Simulation summary

Na2ZrGe2O7 (space group P-1) by the RPA on the volume (on PBEsol's orbitals) → V_RPA 13.50 Å³ per atom